Computed values

Lu(OH)2Cl (Pnma) by r²SCAN+rVV10 => vibrational entropy (50 K) 9.0 J/(mol K), vibrational entropy (100 K) 29.4 J/(mol K), vibrational entropy (200 K) 71.4 J/(mol K), vibrational entropy (298 K) 106.8 J/(mol K), vibrational entropy (600 K) 184.2 J/(mol K), vibrational entropy (1000 K) 248.4 J/(mol K)